{"formula": "Ga4SnO8", "sg": "C2/m", "case": "element: O, site: O3", "xc": "BSE on r2SCAN", "E_CBM − E_peak for the first O K-edge XANES peak (BSE) [eV]": -2.1, "X-ray linear dichroism (XLD) at the oxygen K edge [Mb]": 1.07}